First-principles data

r2SCAN, with a core hole predicts that tetragonal Li₂LaTa₂O₇ (I4/mmm) (element: Ta) has a mean Ta 4f7/2 core-level binding energy from core-hole calculations of 25.12 eV and a range of Ta 4f7/2 core-level binding energies across sites of 0.00 eV.